Simulation summary

formula; space group; theory; result
Ta₂Nb₂V₇Ge; P3m1; r2SCAN; "conventional cell volume 179.8 Å³; number of atoms in the cell 12"
Cu2SnTe3; Imm2; r2SCAN; "cell volume V 344.4 Å³; number of formula units Z 2"
KFeMo₂O₈; C2/c; r2SCAN+U; "volume of the conventional unit cell 794.4 Å³; number of formula units Z 4; volume per atom 16.55 Å³"
La₃Ga; Pm3̄m; r2SCAN+rVV10; "conventional cell volume 117.4 Å³; number of formula units Z 1"
ZrTiSi2; P21/m; PBEsol; "cell volume 127.7 Å³; number of atoms in the cell 8; volume per atom 15.97 Å³"
Ta₂AsP; P6̄m2; MACE-MPA-0 (machine-learned potential); "cell volume V 65.17 Å³; number of formula units Z 1"
YP₅ (yttrium pentaphosphide); P2₁/m; r2SCAN+rVV10; cell volume V (12 atoms) 242.5 Å³
TaSn₂S₆; P3̄m1; PBE+D3(BJ); unit cell volume (9 atoms) 190.3 Å³